Computed values

| Compound | Space group | System | Theory | Remark | Result |
|---|---|---|---|---|---|
| FrMnP4O12 | P21 | - | r²SCAN+U | - | hull distance 0.0 meV atom⁻¹; theoretical density 3.74 g/cm³; formation energy with SOC -2.400 eV per atom |
| tetragonal RaGd2PtO5 | P4/mbm, #127 | - | r2SCAN | - | average Bader charge of Ra 1.57 e; average Bader charge of Gd 2.12 e; average Bader charge of Pt 0.69 e; average Bader charge of O -1.30 e |
| orthorhombic MgRh3 | Imm2, #44 | - | r2SCAN | - | bulk modulus B0 203 GPa |
| orthorhombic BeSnN2 | Pna21, #33 | valence-band holes | r²SCAN+SOC | - | 600 K Seebeck coefficient when doped to 1e+18 carriers per cubic centimeter 649 uV/K; 600 K Seebeck coefficient when doped to 1e+19 carriers per cubic centimeter 452 uV/K; 600 K Seebeck coefficient when doped to 1e+20 carriers per cubic centimeter 268 uV/K; 600 K Seebeck coefficient when doped to 1e+21 carriers per cubic centimeter 131 uV/K |
| Mg2AlSbN4 | Pmn21 | - | HSE06 | - | κph at room temperature along the most thermally conductive direction, from the BTE at the HSE06 level 63.37 W/m·K |
| orthorhombic AlB2As3 | Imm2, #44 | - | PET-OMAD-S (machine-learned potential) | - | directionally averaged lattice thermal conductivity κL at room temperature 103.0 W/m·K; κl,avg (300 K, no isotope scattering) 104.2 W/m·K |
| orthorhombic potassium triniobate (KNb3O8) | Cmcm, #63 | Ba dopant on a K site (Ba_K), under the most favorable growth conditions for the defect | r²SCAN with HSE06 band edges | further charges may be stable | ΔHf (EF = E_VBM + Eg/2) -1.56 eV |
| CaLaGa2 | Fm-3m | - | r2SCAN | - | ε1 at 633 nm 1.5; imaginary permittivity ε″ at 633 nm 30 |
| NiPdTe2 | P-1 | - | r2SCAN | - | average Bader charge of Ni 0.06 e; average Bader charge of Pd -0.14 e; average Bader charge of Te 0.04 e |
| orthorhombic Al4Si2SeS | Aem2, #39 | - | PET-OMAD-S (machine-learned potential) | - | ΔHf -0.3 eV per atom |
| triclinic Ca2LaRuO6 | P-1, #2 | T = 600 K | r2SCAN | - | median phonon mean free path for heat conduction 14 nm; κ-weighted median phonon speed 3.2 km s⁻¹; κ-weighted median phonon relaxation time 3.5 ps |
| tetragonal IrPd4Pt4 | I4/mmm, #139 | - | r2SCAN | - | ε2 at 0.5 eV excluding the intraband (Drude) term 159; ε2 at 0.75 eV excluding the intraband (Drude) term 87; ε2 at 1 eV excluding the intraband (Drude) term 57; ε2 at 1.25 eV excluding the intraband (Drude) term 41; ε2 at 1.5 eV excluding the intraband (Drude) term 33; ε2 at 2 eV excluding the intraband (Drude) term 22 |
| In3(PO4)2 | I-43d | (100) surface | r2SCAN | - | E_surf 0.8 J/m² |
| hexagonal ScPdGe | P-62m, #189 | single tellurium impurity atom | r2SCAN | it replaces Ge | enthalpy of dissolution per solute atom at saturation 0.65 eV; volume change of the host lattice 9.1 Å³ per solute atom |
| trigonal Ga2Al4AsSb5 | P3m1, #156 | - | PBEsol | - | c33 108.8 GPa; c44 27.43 GPa; Poisson's ratio (Voigt–Reuss–Hill average) 0.264; Vickers hardness predicted by an empirical model 4.682 GPa; longitudinal wave speed cL in a polycrystal 4.576 km s⁻¹; aggregate shear-wave velocity VS 2.590 km s⁻¹ |
| rhombohedral NaBiPo2 | R-3m, #166 | - | r²SCAN+rVV10 | - | conduction-band effective mass 0.09 mₑ |
| orthorhombic KPbIF2 | Cmcm, #63 | - | r2SCAN | - | electric field gradient Vzz at K 1.38 ×10²¹ V/m²; ηQ(K) 0.47; abs(CQ) for K 2.02 MHz; max. NQR freq. (K) 1.05 MHz; electric field gradient Vzz at Pb 5.34 ×10²¹ V/m²; ηQ(Pb) 0.75 |
| Y2Ni12P7 | P-3 | - | r2SCAN | - | cell volume per atom 12 Å3/atom |
| iron-cobalt-boron metallic glass (40 at.% Fe, 30 at.% Co and 30 at.% B) | - | - | r2SCAN | a learned potential made the glass | mass per unit volume 7.53 g/cm³ |
| Ta3Ga/a-ZrO2 | - | - | r2SCAN | a learned potential made the glass; this method failed a lab check: effective work function on HfO₂ | effective metal work function 3.983 eV |
| tetragonal LaPdSb2 | P4/nmm, #129 | - | r²SCAN+rVV10 | - | Sb 5s electron count per atom (filled states) 1.6; barycentre of the filled part of the Sb 5s band referenced to the Fermi energy -9.36 eV; Sb 5p electron count per atom (filled states) 3.4; barycentre of the filled part of the Sb 5p band referenced to the Fermi energy -2.74 eV |
| monoclinic NiPdS4 | C2/c, #15 | T = 600 K | r²SCAN+rVV10 | - | lattice thermal conductivity (κl) along [100] 4.0 W/m·K; lattice thermal conductivity along the b axis 0.55 W/m·K; κL along c 3.5 W/m·K |
| tetragonal CaTcIrSi2 | I-4m2, #119 | - | r2SCAN | - | ΔHf -0.8 eV per atom |
| orthorhombic SnGe3O8 | Immm, #71 | - | r2SCAN | - | conduction-band effective mass 0.25 mₑ |
| monoclinic YNi3P2 | C2/m, #12 | - | r2SCAN | - | ε1 at 633 nm 1.1; imaginary permittivity ε″ at 633 nm 13 |
| Sr3Al4O9 | P-1 | - | r2SCAN | - | phonon free energy at 50 K 75 meV atom⁻¹; phonon free energy at 100 K 73 meV atom⁻¹; phonon free energy at 200 K 64 meV atom⁻¹; phonon free energy at 298 K 49 meV atom⁻¹; phonon free energy at 600 K -34 meV atom⁻¹; phonon free energy at 1000 K -197 meV atom⁻¹ |
| rhombohedral Y8As3Te4Se | R-3m, #166 | - | r²SCAN+rVV10 | - | density of states at the Fermi energy 0.33 per eV per atom |
| ZrAs2O7 | P21/c | - | r2SCAN | - | average Bader charge of Zr 2.81 e; average Bader charge of As 2.92 e; average Bader charge of O -1.24 e |
| triclinic LiAcW2O8 | P-1, #2 | - | r2SCAN | - | hull distance 0.0 meV atom⁻¹; crystal binding energy relative to isolated atoms 6.40 eV per atom; theoretical density 7.21 g/cm³; formation energy with SOC -2.744 eV per atom |
| cubic NbCr | Pm-3m, #221 | - | r2SCAN | - | cell volume per atom 15 Å3/atom |
| trigonal Ca6N3ICl2 | P-3m1, #164 | - | r2SCAN | - | hull distance 9 meV atom⁻¹; crystal binding energy relative to isolated atoms 4.23 eV per atom; theoretical density 3.29 g/cm³; formation energy with SOC -1.667 eV per atom |
| trigonal SrRhO6At | P312, #149 | - | PET-MAD-S 1.6 (machine-learned potential) | - | cell volume per atom 15 Å3/atom |